DFT results

With r²SCAN+rVV10 with HSE06 band edges, we obtain for the 2D heterostructure WSe2/PbI2 (remark: this method failed a lab check: barrier for holes) a valence band offset of PbI2 with respect to WSe2 of -1.56 eV. Calculations on TlBiMnCl6 (P-31c, No. 163) with r²SCAN+U+rVV10 yield a highest spin moment in any atom-centred sphere of 4.50 μ_B.